Simulation summary

NbV2Ge6 [C222], -1.5% biaxial strain in the (010) plane by r2SCAN meta-GGA => distance from V to its farthest first-shell neighbor 2.841 Å, perpendicular strain ε_⊥ along the (010) normal 0.763 %